First-principles data

1. Rh(100)/CaMoO4(001) junction: r2SCAN+rVV10 (remark: this method failed a lab check: work of separation) work of separation 1.20 J/m²
2. C2H9Cl2N5 (P21/c): r2SCAN+rVV10 formation energy -0.5 eV per atom
3. Al1 C2 Hf1 W2 (P63/mmc): TASK density of states within about 0.4 eV of the Fermi level 0.415 states/eV per atom
4. TiRuSi (Pnma), Sb substituting for Si, 25% Sb: HSE06 density of states within about 0.4 eV of the Fermi level 0.359 states/eV per atom